Calculated properties

Ti electrode on GaP(110) with a spacer of MgS 2 planes thick; PBEsol line-up and work functions (HSE06 valence edge cancels); pinning factor S 0.27